{"compound": "KSbF6", "space_group": "Fm-3m", "method": "DFT (LDA)", "unit-cell volume [Å³]": 676.0, "number of formula units Z": 4}
{"compound": "TiTa2W3", "space_group": "Cmm2, #35", "method": "DFT (LDA)", "conventional cell volume (12 atoms) [Å³]": 192.6}
{"compound": "TlAuBr4", "space_group": "I4/mcm, #140", "method": "r2SCAN+rVV10", "cell volume V [Å³]": 784.3, "number of formula units Z": 4}
{"compound": "KCN7", "space_group": "P2_1/c, #14", "method": "DFT (r2SCAN)", "conventional cell volume (36 atoms) [Å³]": 529.9}
{"compound": "ordered Ga0.5ScAl0.5BN3", "space_group": "Cm, #8", "method": "PET-MAD-S 1.6 (machine-learned potential)", "volume of the unit cell (24 atoms) [Å³]": 247.1}
{"compound": "CsRbCd2P2", "space_group": "C2/m", "method": "hybrid DFT (HSE06)", "volume of the unit cell [Å³]": 380.6, "number of formula units Z": 2}
{"compound": "Co2AlGe", "space_group": "Fm-3m", "method": "DFT (r2SCAN)", "unit-cell volume (16 atoms) [Å³]": 184.0}
{"compound": "Sb2S3", "space_group": "R-3m, #166", "method": "PET-MAD-S 1.6+D3(BJ) (machine-learned potential)", "conventional cell volume (hexagonal axes) [Å³]": 360.4, "number of formula units Z": 3, "volume per atom [Å³]": 24.02}